First-principles data

r2SCAN gives Au$_{10}$In$_{3}$ [P6$_{3}$/m] an enthalpy of formation of -0.13 eV per atom. r²SCAN+U gives AmMoO4 [C2/c] an enthalpy of formation of -2.64 eV per atom. r2SCAN predicts that Sc$_{3}$Al$_{5}$O$_{12}$ [Ia-3d] has an enthalpy of formation of -3.49 eV per atom. r2SCAN gives Sr$_{2}$CaPbO [P4/mmm] an enthalpy of formation of -1.68 eV per atom. r2SCAN predicts that Hg4STe2Se [Cm] has an enthalpy of formation of -0.19 eV per atom. SCAN+rVV10 predicts that AlNbO$_{4}$ [F-43m] has an enthalpy of formation of -3.05 eV per atom. r²SCAN+rVV10 gives Ce$_{2}$GeAt$_{2}$ [P-3m1] an enthalpy of formation of -1.22 eV per atom. r²SCAN+rVV10 gives K$_{2}$BaGa$_{4}$Si$_{8}$Te$_{24}$ [P422] an enthalpy of formation of -0.36 eV per atom. HSE06 gives Zr$_{3}$In$_{3}$Al$_{2}$ [P-62m] an enthalpy of formation of -0.40 eV per atom. PBEsol predicts that Mg$_{2}$ScPt$_{9}$ [R-3m] has an enthalpy of formation of -0.51 eV per atom. PBEsol gives SrCo2In2 [I4/mmm] an enthalpy of formation of 0.04 eV per atom. r2SCAN gives MnGeSe$_{4}$ [P2/m] (remark: doubtful: it includes the strain energy of another functional's geometry) an enthalpy of formation of -0.42 eV per atom. r2SCAN gives Ti5Si3 [I4/mcm] an enthalpy of formation of -0.78 eV per atom. In experiments on Ti5Si3 (P63/mcm), the formation enthalpy is -580 kJ/mol (298 K). PET-OMat-S (machine-learned potential) gives Ga$_{5}$Al$_{3}$As$_{8}$ [P3m1] an enthalpy of formation of -0.38 eV per atom. RPA@r²SCAN gives AlTaW$_{4}$ [Cmmm] an enthalpy of formation of 0.04 eV per atom. r²SCAN+U gives Ba$_{2}$MnNbO$_{6}$ [Pnma] an enthalpy of formation of -3.01 eV per atom. r2SCAN predicts that Ba$_{3}$Co$_{4}$Ga$_{4}$ [I-42m] has an enthalpy of formation of -0.11 eV per atom. r2SCAN gives Ti$_{6}$VNi$_{5}$ [P2/m] an enthalpy of formation of -0.29 eV per atom. optB86b-vdW predicts that CsCdAuS$_{2}$ [Cmme] has an enthalpy of formation of -0.78 eV per atom. r2SCAN gives GdMnB4 [Pbam] an enthalpy of formation of -0.61 eV per atom. r²SCAN+U gives Cu$_{3}$PdO$_{4}$ [Fmmm] an enthalpy of formation of -0.79 eV per atom. BLYP gives InSb$_{2}$Se$_{4}$Br [C2/m] (remark: it relaxed far from the starting structure) an enthalpy of formation of -0.39 eV per atom. r²SCAN+rVV10 predicts that AuCrTe4 [P2/m] has an enthalpy of formation of -0.25 eV per atom. r2SCAN predicts that YbFeOSe [P6$_{3}$mc] has an enthalpy of formation of -1.82 eV per atom. PBEsol predicts that SrVZnF6 [P312] has an enthalpy of formation of -2.86 eV per atom. PET-MAD-S 1.6 (machine-learned potential) predicts that Zr$_{2}$Au$_{4}$Zn$_{3}$ [C2/m] has an enthalpy of formation of -0.41 eV per atom. HSE06 predicts that NbOF [P-1] has an enthalpy of formation of -2.68 eV per atom. r²SCAN+rVV10 gives Ba$_{2}$CdBiP [P2$_{1}$/m] an enthalpy of formation of -1.00 eV per atom. r2SCAN predicts that cubic double perovskite Sr$_{2}$MgMoO$_{6}$ (spin-paired calculation) has an enthalpy of formation of -2.91 eV per atom. r2SCAN predicts that AlYSn$_{2}$ [I4/mmm] has an enthalpy of formation of -0.37 eV per atom. r2SCAN predicts that CuMgPdF6 [P42nm] has an enthalpy of formation of -2.32 eV per atom. PET-OMat-S+D3(BJ) (machine-learned potential) predicts that BiAs$_{7}$S$_{12}$ [Pm] has an enthalpy of formation of -0.23 eV per atom.